Q: What does r2SCAN+U give for LTO La2NiO4?
A: The density is 6.96 g/cm³ and the energy above competing phases is 10 meV/atom.
In experiments on La2NiO4 (Fmmm), the density is 7.02 g/cm³ (powder, 298 K, from literature cell parameters, X-ray density).

Task: estimate the DFT (r2SCAN) result for Hf1 Ir1 Se4 in No. 10.
Answer: density 8.06 g/cm³, energy above competing phases 108 meV/atom, cohesive energy 4.81 eV/atom and states at Fermi level 0.62 per eV per atom

Q: What does r2SCAN+rVV10 give for Te1 V1 Zr1 in No. 129?
A: The density is 6.57 g/cm³, the energy above competing phases is 204 meV/atom, the cohesive energy is 4.99 eV/atom and the states at Fermi level is 0.30 per eV per atom.

Task: estimate the DFT (r2SCAN) result for Ge1 Li1 O4 Rh1 in No. 74.
Answer: density 5.63 g/cm³, energy above competing phases -59 meV/atom and cohesive energy 4.86 eV/atom
In experiments on Ge1 Li1 O4 Rh1 (spinel), the density is 5.55 g/cm³ (X-ray density).

Q: What does r2SCAN+U give for Ca1 F6 Mn2 in No. 139?
A: The density is 4.01 g/cm³ and the energy above competing phases is 29 meV/atom.

Q: What does DFT (r2SCAN) give for K2 O4 Os1 in No. 38?
A: The density is 4.94 g/cm³, the energy above competing phases is -22 meV/atom and the cohesive energy is 4.60 eV/atom.

Q: What does DFT-PBE give for K1 Mn1 S2 in No. 122?
A: The density is 2.70 g/cm³, the energy above competing phases is 70 meV/atom, the cohesive energy is 3.57 eV/atom and the states at Fermi level is 0.32 per eV per atom.

Task: estimate the DFT-PBEsol result for In1 Na3 S6 Sc2 in No. 12.
Answer: density 3.212 g/cm³, mean distance to the nearest neighbour 2.652 Å, lattice constant a 6.499 Å, lattice constant b 11.25 Å, lattice constant c 6.935 Å and β of the conventional cell 108.2 °

Task: estimate the rev-vdW-DF2 result for Bi1 I1 Te1 in No. 166.
Answer: density 6.68 g/cm³
Experiment gives Bi1 I1 Te1 (P3m1) a density of 6.91 g/cm³ (experimental density).

Task: estimate the DFT (r2SCAN) result for Nb1 Ni2 Sn2 V1 in No. 194.
Answer: density 8.80 g/cm³, cohesive energy 4.68 eV/atom and states at Fermi level 0.49 per eV per atom

Task: estimate the DFT (r2SCAN) result for CrGe in P213.
Answer: density 7.06 g/cm³, energy above competing phases 60 meV/atom, cohesive energy 3.62 eV/atom and states at Fermi level 0.36 per eV per atom

Q: What does r2SCAN+rVV10 give for AsCl2F in P-1?
A: The density is 2.77 g/cm³ and the cohesive energy is 2.98 eV/atom.

Task: estimate the r2SCAN+rVV10 result for Br6 Pb1 Sn2 in No. 12.
Answer: density 5.37 g/cm³, energy above competing phases 13 meV/atom and cohesive energy 3.00 eV/atom

Q: What does r2SCAN+rVV10 give for Cs1 Nb2 Ru1 Te6 in No. 11?
A: The density is 5.80 g/cm³, the cohesive energy is 4.21 eV/atom and the states at Fermi level is 0.38 per eV per atom.

Q: What does r2SCAN+rVV10 give for Br6 Mo1 Rb2 in No. 139?
A: The density is 4.36 g/cm³, the energy above competing phases is -48 meV/atom and the cohesive energy is 3.17 eV/atom.

Task: estimate the r2SCAN+rVV10 result for Ba2 O1 Rb1 in No. 67.
Answer: density 2.67 g/cm³ and cohesive energy 3.42 eV/atom

Task: estimate the DFT (r2SCAN) result for Be2 S4 Si1 in No. 121.
Answer: density 2.42 g/cm³, energy above competing phases 42 meV/atom and cohesive energy 4.42 eV/atom

Task: estimate the DFT-PBE result for K1 Mg1 Sb1 in No. 129.
Answer: density 3.15 g/cm³ and cohesive energy 2.29 eV/atom

Q: What does DFT (r2SCAN) give for Mn1 S4 Sn3 in No. 31?
A: The density is 4.44 g/cm³, the energy above competing phases is 41 meV/atom and the cohesive energy is 3.71 eV/atom.

Q: What does DFT (r2SCAN) give for Mg1 N1 Ni1 in No. 187?
A: The density is 3.95 g/cm³, the energy above competing phases is 109 meV/atom and the cohesive energy is 4.12 eV/atom.

Q: What does DFT (r2SCAN) give for C4 Mo1 Re1 W2 in No. 156?
A: The density is 14.10 g/cm³, the energy above competing phases is 35 meV/atom, the cohesive energy is 7.54 eV/atom and the states at Fermi level is 0.16 per eV per atom.

Q: What does DFT-PBE give for Pd6 Ta1 Tl1 in No. 187?
A: The density is 13.10 g/cm³, the energy above competing phases is 59 meV/atom, the cohesive energy is 4.34 eV/atom and the states at Fermi level is 0.45 per eV per atom.

Q: What does r2SCAN+rVV10 give for Sb2 Sn5 Te8 in No. 164?
A: The density is 6.37 g/cm³, the energy above competing phases is 13 meV/atom, the cohesive energy is 3.08 eV/atom and the states at Fermi level is 0.03 per eV per atom.

Task: estimate the DFT (r2SCAN) result for Heusler Ru2TiAl in Fm-3m.
Answer: density 8.30 g/cm³, energy above competing phases -3 meV/atom, cohesive energy 6.05 eV/atom and states at Fermi level 0.88 per eV per atom